DFT results

Compound & Space group & Case & Functional & Result \\
\hline
Ga4N2PAs & I-42m & - & HSE06 hybrid DFT & V/N 16 Å3/atom \\
FrLi3I4 & Pm & - & r²SCAN+rVV10 & E_hull 8 meV/atom; ρ_calc 4.29 g/cm3; ΔEf with SOC -1.439 eV per atom \\
LiRuF6 & P312 & +3% biaxial strain in the (11-20) plane & GGA-PBEsol & lowest zone-center optical phonon frequency (negative if imaginary) 104.1 cm⁻¹ \\
Ti3PtS8 & P-3m1 & on the lattice of Hf3PtS8 & HSE06+D3(BJ) & calculated minimum vertical band gap 1.135 eV \\